Simulation summary

We ran SevenNet-l3i5+D3(BJ) (machine-learned potential) on a sheet of GaSF in P3m1 (1 layer) and found that its energy of cleavage is 0.4 J/m2.
We ran LDA+U on an ultrathin sheet of FePb2C6N6 in P-3, no. 147 (1L) (remark: doubtful) and found that its energy of cleavage is 0.6 J/m2.
When an ultrathin sheet of SiSbTe3 in R-3, no. 148 (number of layers: 2) is calculated with optPBE-vdW, the energy of cleavage is 0.3 J/m2.
We ran PET-OMat-S+D3(BJ) (machine-learned potential) on a sheet of Bi2Se2Te in R3m (3 layers) and found that its energy of cleavage is 0.4 J/m2.
When an ultrathin sheet of HfSn2S3Se3 in R3, no. 146 (1L) is calculated with rVV10, the energy of cleavage is 0.3 J/m2.
When an ultrathin sheet of In2Ga2S3Se in Cm, no. 8 (1L) is calculated with PET-MAD-S 1.6+D3(BJ) (machine-learned potential), the energy of cleavage is 0.3 J/m2.
We ran rVV10 on an ultrathin sheet of AlB2N3 in P63/mcm, no. 193 (number of layers: 5) and found that its energy of cleavage is 0.4 J/m2.
When an ultrathin sheet of VNICl3 in P-1, no. 2 (1L) is calculated with rVV10, the energy of cleavage is 0.3 J/m2.
When a sheet of Y2GeCl2 in R-3m (2 layers) is calculated with vdW-DF2, the energy of cleavage is 0.2 J/m2.
When a sheet of Sc2Bi2Sb2Te9 in Cm (2 layers) is calculated with MACE-MPA-0+D3(BJ) (machine-learned potential), the energy of cleavage is 0.4 J/m2.
When an ultrathin sheet of 3R-InSe (number of layers: 3) is calculated with r2SCAN+D3(BJ), the energy of cleavage is 0.3 J/m2.
We ran r2SCAN+D3(BJ) on an ultrathin sheet of Cu2SnBr6 in R-3, no. 148 (number of layers: 3) and found that its energy of cleavage is 0.3 J/m2.
When an ultrathin sheet of Pd3V2S8 in P-3m1, no. 164 (number of layers: 2) is calculated with PET-MAD-S 1.6+D3(BJ) (machine-learned potential), the energy of cleavage is 0.6 J/m2.
We ran rev-vdW-DF2 on an ultrathin sheet of Ge2SeTe in Pmc21, no. 26 (number of layers: 3) (remark: doubtful: the cells may differ in a second way, such as a distortion that only some of them made, so their differences needn't come from the stated change) and found that its energy of cleavage is 0.5 J/m2.
We ran r2SCAN+rVV10 on an ultrathin sheet of HfZrS2Se2 in C2/m, no. 12 (number of layers: 5) and found that its energy of cleavage is 0.3 J/m2.
When an ultrathin sheet of VTe2 in R3m, no. 160 (number of layers: 4) is calculated with r2SCAN+D3(BJ), the energy of cleavage is 0.4 J/m2.
We ran PET-OMat-S+D3(BJ) (machine-learned potential) on an ultrathin sheet of SbBO3 in P-1, no. 2 (number of layers: 4) and found that its energy of cleavage is 0.4 J/m2.
When an ultrathin sheet of Pt2PdSe6 in P-31m, no. 162 (1L) is calculated with r2SCAN+D3(BJ), the energy of cleavage is 0.5 J/m2.
When an ultrathin sheet of Hf3Ti2S10 in C2/m, no. 12 (1L) is calculated with PET-MAD-S 1.6+D3(BJ) (machine-learned potential), the energy of cleavage is 0.4 J/m2.